Simulation summary

the zirconium vanadium oxide ZrVO₄ (space group P2/c) was studied in r2SCAN, where its minimum optical vibrational frequency equals 150 cm^-1.